{"formula": "Ag3O", "sg": "#162", "xc": "r2SCAN meta-GGA", "axial thermal expansivity (1/a)(da/dT) at 300 K [10⁻⁶/K]": 22.0, "linear thermal expansion coefficient αb at 300 K [10⁻⁶/K]": 22.0, "linear thermal expansion coefficient along the c axis at 300 K [10⁻⁶/K]": 3.6}
{"formula": "ZrTiN2", "sg": "P4/mmm", "xc": "r2SCAN meta-GGA", "axial thermal expansivity (1/a)(da/dT) at 300 K [10⁻⁶/K]": 8.8, "linear thermal expansion coefficient αb at 300 K [10⁻⁶/K]": 8.8, "linear thermal expansion coefficient along the c axis at 300 K [10⁻⁶/K]": 7.3}
{"formula": "Se4V5", "sg": "#12", "xc": "r2SCAN meta-GGA", "axial thermal expansivity (1/a)(da/dT) at 300 K [10⁻⁶/K]": 18.6, "linear thermal expansion coefficient αb at 300 K [10⁻⁶/K]": 7.5, "linear thermal expansion coefficient along the c axis at 300 K [10⁻⁶/K]": 20.0}